DFT results

## cubic Laves phase Cr2Ti
DFT (PBEsol) results
cell volume: 311.5 Å³
number of atoms in the cell: 24

## Ti3Nd2O8Br2 (space group Pbcn, orthorhombic)
r²SCAN+rVV10 results
unit cell volume (Z = 4): 888.0 Å³

## Na2NbVS4 (space group P-6m2)
SevenNet-0 (machine-learned potential) results
conventional cell volume: 140.9 Å³
number of atoms in the cell: 8
volume per atom: 17.62 Å³

## SnGeS4 (space group P2/m)
PBE+D3(BJ) results
cell volume V: 125.5 Å³
number of atoms in the cell: 6

## lanthanum platinum germanide (La2PtGe2) (space group Cmcm, orthorhombic)
DFT (r2SCAN) results
unit cell volume (Z = 4): 497.6 Å³

## tetragonal zinc phosphide
DFT (r2SCAN) results
unit cell volume (Z = 8): 729.7 Å³

## boron monoselenide (space group P6_3mc, hexagonal)
HSE06+D3 results
volume of the conventional unit cell (8 atoms): 123.8 Å³

## intermetallic La2Pt2Mg (space group Immm, orthorhombic)
SevenNet-0 (machine-learned potential) results
remark: doubtful: it relaxed to a cell whose proportions differ from the given one's by over 8%
conventional cell volume: 245.2 Å³
number of atoms in the cell: 10

## intermetallic YPb3 (space group Pm-3m, cubic)
DFT (r2SCAN) results
conventional cell volume (Z = 1): 114.9 Å³

## Ti4Hf15C16As4 (space group P-3m1, trigonal)
r²SCAN+rVV10 results
unit cell volume: 512.1 Å³
number of formula units Z: 1

## Pb3HgSe2Te2 (space group Cmmm, orthorhombic)
DFT (PBEsol) results
unit cell volume (16 atoms): 474.6 Å³
volume per atom: 29.66 Å³

## intermetallic TiRuAl5 (space group P4/mmm, tetragonal)
rMS-RPBEl results
cell volume V (7 atoms): 114.2 Å³

## Ti6In2N (space group P-3m1)
hybrid DFT (HSE06) results
unit cell volume: 144.8 Å³
number of formula units Z: 1

## hafnium ruthenium silicide (HfRuSi) (space group Pnma, orthorhombic)
PET-OMAD-S (machine-learned potential) results
unit cell volume (12 atoms): 185.6 Å³

## magnesium cadmium sulfide (MgCd3S4) (space group Pmn2_1, orthorhombic)
r²SCAN+rVV10 results
unit-cell volume: 389.1 Å³
number of atoms in the cell: 16

## AlCdSbS (space group Pca2_1, orthorhombic)
r²SCAN+rVV10 results
unit cell volume: 426.9 Å³
number of atoms in the cell: 16

## fcc rhodium
LAK results
unit cell volume (4 atoms): 58.18 Å³
volume per atom: 14.54 Å³

## zirconium niobium silicide (ZrNbSi) (space group I4/mmm, tetragonal)
DFT (r2SCAN) results
unit cell volume: 217.6 Å³
number of formula units Z: 4

## intermetallic YAu5 (space group F-43m, cubic)
HSEsol results
volume of the unit cell (Z = 4): 453.0 Å³
volume per atom: 18.87 Å³

## Cu4Ga4SeSTe6 (space group Pm)
PET-MAD-S 1.6 (machine-learned potential) results
unit-cell volume: 352.0 Å³
number of atoms in the cell: 16
volume per atom: 22.00 Å³

## zinc gallium molybdenum oxide (Zn2Ga3MoO8) (space group P4_322, tetragonal)
hybrid DFT (HSE06) results
cell volume (Z = 4): 595.8 Å³
volume per atom: 10.64 Å³

## intermetallic Hf3Pd (space group P4/mmm, tetragonal)
DFT (r2SCAN) results
conventional cell volume (Z = 1): 79.71 Å³
volume per atom: 19.93 Å³

## bismuth ruthenium oxide (BiRuO4) (space group C2/c, monoclinic)
DFT (r2SCAN) results
cell volume V (24 atoms): 297.6 Å³
volume per atom: 12.40 Å³

## scandium mercury indium carbide (ScHgInC2) (space group P-4m2, tetragonal)
DFT (PBE) results
conventional cell volume (5 atoms): 88.62 Å³